Within PBE, wulfenite (PbMoO4) (space group I41/a) is found to have a volume of the conventional unit cell of 376.7 Å³ and a number of atoms in the cell of 24.
Within PBEsol, hexagonal ordered Mg0.5Zn0.5O (space group P6_3mc, #186) is found to have a volume of the conventional unit cell of 94.72 Å³ and a number of atoms in the cell of 8.
triclinic MoBiO4 (space group P-1, #2) was studied in r²SCAN+rVV10, where its volume of the conventional unit cell (12 atoms) equals 166.2 Å³ and its volume per atom equals 13.85 Å³.
Ga3OCl5 (space group P-1) was studied in r²SCAN, where its volume of the conventional unit cell equals 481.0 Å³ and its number of formula units Z equals 2.
orthorhombic B3AlP3As (space group Amm2, #38) was studied in r²SCAN+SOC, where its volume of the conventional unit cell equals 230.5 Å³, its number of atoms in the cell equals 16 and its volume per atom equals 14.41 Å³.
Within r²SCANh, hauerite (MnS2) (space group Pa-3) is found to have a volume of the conventional unit cell of 225.6 Å³, a number of formula units Z of 4 and a volume per atom of 18.80 Å³.
orthorhombic CdHg2O3 (space group Cmc2_1, #36) was studied in rMS-RPBEl, where its volume of the conventional unit cell equals 432.5 Å³ and its number of atoms in the cell equals 24.
monoclinic In4P3As (space group Cm, #8) was studied in RPBE, where its volume of the conventional unit cell equals 454.9 Å³ and its number of formula units Z equals 2.
Within r²SCAN, orthorhombic InCu2Ca (space group Pmma, #51) is found to have a volume of the conventional unit cell of 152.9 Å³ and a number of atoms in the cell of 8.
Within vdW-DF-C09, cubic lithium metaniobate (LiNbO3) (space group Pm-3m, #221) is found to have a volume of the conventional unit cell of 61.17 Å³ and a number of formula units Z of 1.
rhombohedral MnGeSe3 (space group R3, #146) was studied in PBE (remark: not the ground state), where its volume of the conventional unit cell (hexagonal axes, 30 atoms) equals 651.9 Å³ and its volume per atom equals 21.73 Å³.
trigonal Ta2B3Se (space group P-3m1, #164) was studied in PBE, where its volume of the conventional unit cell (Z = 2) equals 155.9 Å³.
Within PBEsol, AgAl2NbCo8 (space group P3m1) is found to have a volume of the conventional unit cell (12 atoms) of 143.5 Å³.
Within PBEsol, orthorhombic Hf2GeTiO8 (space group Cmm2, #35) is found to have a volume of the conventional unit cell (24 atoms) of 268.0 Å³ and a volume per atom of 11.17 Å³.
GeSi4C (space group Cm) was studied in HSE06, where its volume of the conventional unit cell (Z = 2) equals 204.7 Å³.
Within r²SCAN, cubic ZnPtHfMg (space group F-43m, #216) is found to have a volume of the conventional unit cell of 270.0 Å³, a number of atoms in the cell of 16 and a volume per atom of 16.87 Å³.
Within PBE, TiPtNi (space group Imm2) is found to have a volume of the conventional unit cell (6 atoms) of 84.24 Å³.
orthorhombic barium disilicate was studied in RPBE, where its volume of the conventional unit cell (Z = 4) equals 522.2 Å³.
Within PBEsol, hexagonal CuAl3S3Te2 (space group P-62m, #189) is found to have a volume of the conventional unit cell of 250.5 Å³, a number of formula units Z of 1 and a volume per atom of 27.84 Å³.
Within Stillinger-Weber (force field), orthorhombic ordered Cd0.75Zn0.25Te (space group Amm2, #38) is found to have a volume of the conventional unit cell (16 atoms) of 520.0 Å³.
tetragonal Ru5Nb4Zr (space group P4/mmm, #123) was studied in r²SCAN, where its volume of the conventional unit cell (Z = 1) equals 161.0 Å³.
orthorhombic Hg2CoLa6 (space group Amm2, #38) was studied in r²SCAN, where its volume of the conventional unit cell (18 atoms) equals 538.0 Å³.
Within r²SCAN+rVV10, La5IrSe4 (space group I4/mmm) is found to have a volume of the conventional unit cell of 559.0 Å³, a number of formula units Z of 2 and a volume per atom of 27.95 Å³.
Within PBEsol, ScCuOTe (space group R-3m) is found to have a volume of the conventional unit cell (hexagonal axes, 24 atoms) of 396.2 Å³ and a volume per atom of 16.51 Å³.
trigonal Ga3As2Sb (space group P3m1, #156) was studied in LDA, where its volume of the conventional unit cell equals 144.6 Å³ and its number of atoms in the cell equals 6.
Within r²SCAN+rVV10, triclinic IrPdZn2S5 (space group P1, #1) is found to have a volume of the conventional unit cell of 659.2 Å³ and a number of formula units Z of 4.
monoclinic Ni2TiHf (space group P2_1/m, #11) was studied in SevenNet-l3i5 (machine-learned potential), where its volume of the conventional unit cell equals 119.2 Å³ and its number of formula units Z equals 2.
BeCu2ZrS4 (space group Fmm2) was studied in PET-MAD-S 1.6 (machine-learned potential), where its volume of the conventional unit cell equals 584.1 Å³, its number of atoms in the cell equals 32 and its volume per atom equals 18.25 Å³.
triclinic ordered ZnAs0.75P1.25 (space group P1, #1) was studied in r²SCAN, where its volume of the conventional unit cell equals 251.7 Å³, its number of atoms in the cell equals 12 and its volume per atom equals 20.98 Å³.
Within r²SCAN, FeCr3O4(OH)4 (space group Cm) is found to have a volume of the conventional unit cell (Z = 2) of 254.4 Å³.
Within PBE, orthorhombic Ga2In2SeTe3 (space group Fmm2, #42) is found to have a volume of the conventional unit cell of 970.1 Å³ and a number of formula units Z of 4.
orthorhombic tin(II) oxide (SnO) (space group Pmn2_1, #31) was studied in optB88-vdW, where its volume of the conventional unit cell equals 81.29 Å³ and its number of atoms in the cell equals 4.